{"compound": "CaO₈P₂V₂", "space_group": "C2/c, No. 15", "method": "r2SCAN+U", "average Bader volume per Ca atom [Å³]": 12.2, "average Bader volume per V atom [Å³]": 11.1, "average Bader volume per P atom [Å³]": 2.8, "average Bader volume per O atom [Å³]": 14.9}
{"compound": "CaAgVO4", "space_group": "Pnma", "method": "r2SCAN meta-GGA", "average Bader volume per Ag atom [Å³]": 18.9, "average Bader volume per Ca atom [Å³]": 11.9, "average Bader volume per V atom [Å³]": 7.3, "average Bader volume per O atom [Å³]": 14.7}
{"compound": "CaIn₄MgPd₂", "space_group": "Amm2, No. 38", "method": "r2SCAN meta-GGA", "average Bader volume per Ca atom [Å³]": 14.2, "average Bader volume per Mg atom [Å³]": 8.2, "average Bader volume per Pd atom [Å³]": 25.4, "average Bader volume per In atom [Å³]": 25.1}
{"compound": "AgBa₃O₉Te₂", "space_group": "P3̄m1, No. 164", "method": "r2SCAN meta-GGA", "average Bader volume per Ag atom [Å³]": 15.3, "average Bader volume per Ba atom [Å³]": 23.2, "average Bader volume per Te atom [Å³]": 10.1, "average Bader volume per O atom [Å³]": 13.5}